When Li3Cr2(PO4)2F2 [P-1, no. 2] is calculated with HSE06, the theoretical VBM–CBM gap is 2.66 eV.
We ran r2SCAN on Fe2Pd6Ge [Fmmm, no. 69] and found that its worst-axis ρ0λ is 15.8 ×10⁻¹⁶ Ω m² and its transport spin polarisation is 54 %.
When the (001) surface of SmOF [Pnma] (3.4 Å film) is calculated with r2SCAN, the theoretical VBM–CBM gap is 1.02 eV.
We ran r2SCAN on CsAu4Ga4(100) surface [I4/m, no. 87] (another cut of the same face) and found that its γ_surf is 0.62 J m-2.
When Sc6Rh2Zn [Immm, no. 71] is calculated with r2SCAN, the absorptive part of the interband relative permittivity at 0.5 eV is 64, the absorptive part of the interband relative permittivity at 0.75 eV is 52, the absorptive part of the interband relative permittivity at 1 eV is 46, the absorptive part of the interband relative permittivity at 1.25 eV is 33, the absorptive part of the interband relative permittivity at 1.5 eV is 26 and the absorptive part of the interband relative permittivity at 2 eV is 19.
We ran HSE06 on lanthanum replacing strontium (La_{Sr}) in strontium titanium trioxide (SrTiO3) [P4mm, no. 99] (remark: By its imaginary polar vibration the perfect crystal would distort at 0 K, and these numbers are for the undistorted form) and found that its (+1/0) donor level above the valence band is 3.36 eV and its (+1/0) donor level below the conduction band is 0.00 eV.
When Ni3PdO6 [R3] is calculated with r2SCAN+U, the volume is 9.7 Å3/atom.
When PdSe2Br6 [P-1] is calculated with SCAN+rVV10, the electron effective mass is 1.50 m_e.